Calculated properties

D022 TaGa₃, wavelength: 2880, thickness: 10
functional: r²SCAN
CIELAB yellow-blue coordinate b*: -5
chroma C*: 6
total solar absorptance of a smooth, flat surface: 48 %
light transmittance τv of a layer of thickness 10 nm under daylight illumination: 16 %
photon-energy span of the hyperbolic band: 0.00 eV
reflectance difference between polarizations at 2880 nm: 14 points